First-principles data

formula & space group & functional & result \\
\hline
Sr₄Ce₃PaN₈ & R3̄m & r2SCAN meta-GGA & mean Bader effective charge Q_B of Sr 1.43 e; mean Bader effective charge Q_B of Ce 1.95 e; mean Bader effective charge Q_B of Pa 2.47 e; mean Bader effective charge Q_B of N -1.75 e \\
C₄H₅N₃BrCl & P1̄ & r2SCAN+rVV10 & mean Bader effective charge Q_B of C 0.73 e; mean Bader effective charge Q_B of H 0.36 e; mean Bader effective charge Q_B of N -1.32 e; mean Bader effective charge Q_B of Br -0.01 e; mean Bader effective charge Q_B of Cl -0.76 e \\
Mg2B2O5 & P-1 & r2SCAN meta-GGA & mean Bader effective charge Q_B of Mg 1.77 e; mean Bader effective charge Q_B of B 2.42 e; mean Bader effective charge Q_B of O -1.68 e \\
Y₃In₂Ga₂ & C2/m & r2SCAN meta-GGA & mean Bader effective charge Q_B of Y 1.56 e; mean Bader effective charge Q_B of In -1.28 e; mean Bader effective charge Q_B of Ga -1.06 e \\
YScZn₁₀ & Pmmm & r2SCAN meta-GGA & mean Bader effective charge Q_B of Y 1.64 e; mean Bader effective charge Q_B of Sc 1.54 e; mean Bader effective charge Q_B of Zn -0.32 e \\
Na₄AlCr₃O₈ & R3̄m & r2SCAN+U & mean Bader effective charge Q_B of Na 0.86 e; mean Bader effective charge Q_B of Al 2.57 e; mean Bader effective charge Q_B of Cr 1.82 e; mean Bader effective charge Q_B of O -1.43 e \\
K₃NaHg₂F₉ & P3̄m1 & r2SCAN meta-GGA & mean Bader effective charge Q_B of K 0.92 e; mean Bader effective charge Q_B of Na 0.90 e; mean Bader effective charge Q_B of Hg 1.44 e; mean Bader effective charge Q_B of F -0.73 e \\
K₃InBi₂ & Ibam & r2SCAN+rVV10 & mean Bader effective charge Q_B of K 0.74 e; mean Bader effective charge Q_B of In 0.27 e; mean Bader effective charge Q_B of Bi -1.25 e \\